Compound; Space group; System; Functional; Remark; Result; experimental value
Nb3KO8; Cmcm; geometry optimized with r2SCAN; G₀W₀@PBE; -; calculated minimum direct band gap 4.70 eV; -
Sn2UK3S6; C2/m; -; DFT-HSE06; -; calculated minimum direct band gap 1.68 eV; -
hexagonal HoH3; -; -; DFT-HSE06; 4f levels left out; calculated minimum direct band gap 0.18 eV; -
V2Tm5O12; C2/m; -; DFT-HSE06; 4f levels left out; calculated minimum direct band gap 1.97 eV; -
V3GaO9; C2/c; -; GW (G₀W₀@r²SCAN); -; "calculated minimum direct band gap 4.59 eV; quasiparticle residue at the top of the valence band 0.72; quasiparticle residue at the bottom of the conduction band 0.73; calculated Eg (with SOC) 4.55 eV; calculated lowest direct energy gap with spin–orbit effects 4.58 eV"; -
NH4CdPO4·H2O; Pnma; -; DFT-HSE06; -; "calculated minimum direct band gap 5.30 eV; calculated Eg (with SOC) 5.27 eV"; -
CdC5ONH5Cl2; C2/c; -; r²SCAN+rVV10; -; calculated minimum direct band gap 3.81 eV; -
stannite ZnCu2SiTe4; -; -; DFT-HSE06; -; calculated minimum direct band gap 1.16 eV; band gap = 1.47 eV (stannite, 300 K, direct)
ReY2O5; I4/m; -; DFT-HSE06; -; "calculated minimum direct band gap 2.04 eV; calculated Eg (with SOC) 1.90 eV"; -
ZrCu2S3; P21/m; -; DFT-HSE06; -; "calculated minimum direct band gap 1.42 eV; calculated Eg (with SOC) 1.35 eV"; -
alpha-AlLiO2; R-3m; -; DFT-HSE06; -; "calculated minimum direct band gap 8.57 eV; density 3.43 g/cm³; energy relative to competing phases -81 meV atom⁻¹"; density = 3.401 g/cm³ (α)
Bi2Ca2Te2S3; P-3m1; -; r²SCAN+rVV10; -; calculated minimum direct band gap 1.53 eV; -
TlRb3S3; C2/m; -; r²SCAN+rVV10; -; "calculated minimum direct band gap 2.21 eV; calculated Eg (with SOC) 2.21 eV"; -
ZnCuK2F6; P4/mmm; -; DFT-HSE06; -; calculated minimum direct band gap 3.24 eV; -
RuAg3Cl6; P-31c; -; r²SCAN+rVV10; -; calculated minimum direct band gap 0.48 eV; -
Ag2HgSnSe2S2; Fmm2; -; DFT-HSE06; -; "calculated minimum direct band gap 0.59 eV; calculated Eg (with SOC) 0.57 eV; calculated lowest direct energy gap with spin–orbit effects 0.57 eV"; -
HfSrLi2Cl8; P-1; -; r²SCAN+rVV10; -; "calculated minimum direct band gap 4.19 eV; calculated Eg (with SOC) 3.99 eV"; -
InYSr2Te5; Cmc21; -; DFT-HSE06; -; "calculated minimum direct band gap 1.59 eV; calculated Eg (with SOC) 1.34 eV; calculated lowest direct energy gap with spin–orbit effects 1.34 eV"; -
BaGe2O5; Cmce; -; DFT-PBEsol; -; "calculated minimum direct band gap 2.07 eV; calculated Eg (with SOC) 2.07 eV"; -
C10H9BrO5; P-1; -; DFT-HSE06; -; "calculated minimum direct band gap 3.78 eV; calculated Eg (with SOC) 3.67 eV"; -
beta-Gd2B4O9; -; -; DFT-HSE06; -; "calculated minimum direct band gap 7.27 eV; calculated Eg (with SOC) 7.03 eV"; -
SbSO4F3; P212121; -; DFT-HSE06; -; calculated minimum direct band gap 5.03 eV; -
C15H13FO2; P-1; -; DFT-HSE06; -; "calculated minimum direct band gap 4.24 eV; calculated Eg (with SOC) 4.20 eV"; -
VNbO5; Pnma; -; DFT-HSE06; -; calculated minimum direct band gap 4.06 eV; -